Computed values

ZrNiSiP in P4/nmm
functional: r2SCAN
density of electronic states at εF: 0.67 per eV per atom

CoPtSnO6 in P4_2nm
functional: r2SCAN+U
density of electronic states at εF: 0.23 per eV per atom

Y2Rh3Al5 in Cmc2_1
functional: r2SCAN
density of electronic states at εF: 0.48 per eV per atom

Ti4Bi2N in I4/mmm
functional: r2SCAN
density of electronic states at εF: 0.53 per eV per atom

TiNi9Al2 in P4/mmm
functional: r2SCAN
density of electronic states at εF: 0.61 per eV per atom

TmMo6S8 in R-3
functional: r2SCAN
density of electronic states at εF: 0.37 per eV per atom

SrMg3Pd in P2_1/m
functional: r2SCAN
density of electronic states at εF: 0.45 per eV per atom

HgPd4F12 in I4/mmm
functional: r2SCAN
density of electronic states at εF: 0.093 per eV per atom

Cu5Au6Ga in P2/m
functional: r2SCAN
density of electronic states at εF: 0.28 per eV per atom

V5As in Cmmm
functional: r2SCAN
density of electronic states at εF: 0.55 per eV per atom

LaPt2In in P63/mmc
functional: r2SCAN
density of electronic states at εF: 0.49 per eV per atom

Ti4In2C in I4_1/amd
functional: r2SCAN
density of electronic states at εF: 0.41 per eV per atom